Calculated properties

Formula, Symmetry, Theory, Result
HInS₂, #31, "r2SCAN, of the electrons alone, at long wavelengths", refractive index 2.584; optical birefringence 0.087
AgMnTe₂, #227, r2SCAN+rVV10, formation energy per atom -0.30 eV/atom